In$_{2}$ZnSiN$_{4}$ in Pc was studied in PET-MAD, harmonic, on a structure that the potential relaxed and DFT didn't, where its MLIP-predicted lowest ω$_{opt}$(Γ) (< 0 if imaginary) equals 103 cm-1, its ML-potential frequency of the top Gamma-point phonon excluding the LO shift equals 804 cm-1, its phonon ω$_{min}$ over cell-doubling q (ML potential, < 0 if imaginary) equals 74 cm-1, its MLIP minimum phonon frequency ω$_{min}$ (negative if imaginary, otherwise 0) equals 0 cm-1, its MLIP maximum phonon frequency equals 854 cm-1 and its mean phonon frequency ⟨ω⟩ (MLIP) equals 411 cm-1.

Rb2GeI2Cl2 in Cmcm was studied in a learned potential, harmonic, on a structure that the potential relaxed and DFT didn't, where its MLIP-predicted lowest ω$_{opt}$(Γ) (< 0 if imaginary) equals 13 cm-1, its ML-potential frequency of the top Gamma-point phonon excluding the LO shift equals 203 cm-1, its phonon ω$_{min}$ over cell-doubling q (ML potential, < 0 if imaginary) equals 9 cm-1, its MLIP minimum phonon frequency ω$_{min}$ (negative if imaginary, otherwise 0) equals 0 cm-1, its MLIP maximum phonon frequency equals 301 cm-1 and its mean phonon frequency ⟨ω⟩ (MLIP) equals 91 cm-1.

SrRuO$_{4}$ (strontium ruthenium oxide) in I4$_{1}$/a was studied in a learned potential, harmonic, on a structure that the potential relaxed and DFT didn't, where its MLIP-predicted lowest ω$_{opt}$(Γ) (< 0 if imaginary) equals 78 cm-1, its ML-potential frequency of the top Gamma-point phonon excluding the LO shift equals 838 cm-1, its phonon ω$_{min}$ over cell-doubling q (ML potential, < 0 if imaginary) equals 51 cm-1, its MLIP minimum phonon frequency ω$_{min}$ (negative if imaginary, otherwise 0) equals 0 cm-1, its MLIP maximum phonon frequency equals 840 cm-1 and its mean phonon frequency ⟨ω⟩ (MLIP) equals 322 cm-1.